Calculated properties

1. MgIr2Ga2 (space group P4/mbm): DFT-r2SCAN electrons per atom (filled shells, Ir 5d) 8.2, band centre from the Fermi level (filled shells, Ir 5d) -2.95 eV, electrons per atom (filled shells, Ga 4s) 1.1, band centre from the Fermi level (filled shells, Ga 4s) -7.71 eV, electrons per atom (filled shells, Ga 4p) 2.4, band centre from the Fermi level (filled shells, Ga 4p) -4.34 eV
2. MgAg4Ga2 (space group Fddd): DFT-r2SCAN mean Bader charge (Mg) 1.53 e, mean Bader charge (Ag) -0.34 e, mean Bader charge (Ga) -0.09 e
3. LiAgPu2S4 (space group P2/m): r2SCAN shifted to the HSE06 gap calculated onset above band gap 0.62 eV, onset of direct absorption at 10 per μm 2.53 eV, direct absorption at 589 nm 0.00 per μm, efficiency of an ideal solar cell 0.5 μm thick by direct absorption 11.3 %
4. GaAl3PAs3 (space group Cm): rMS-RPBEl formation energy -0.5 eV per atom
5. K2UO3S (space group Immm): DFT-r2SCAN energy above hull 106 meV/atom, cohesive energy 5.16 eV/atom, density 4.22 g/cm³, formation energy with spin-orbit coupling -2.524 eV/atom
6. C6H10EuN3O11P2 (space group C2/c): r2SCAN+rVV10 mean on site force constant (Eu) 225 N/m, mean on site force constant (C) 831 N/m, mean on site force constant (P) 976 N/m, mean on site force constant (O) 399 N/m, mean on site force constant (N) 830 N/m, mean on site force constant (H) 230 N/m
7. SrGaGe (space group P6_3/mmc): rev-vdW-DF2 volume 25 Å³ per atom
8. CdZnSSe (space group R3m): Stillinger-Weber (force field) lowest optical phonon at the zone centre (negative if imaginary) 58.16 cm⁻¹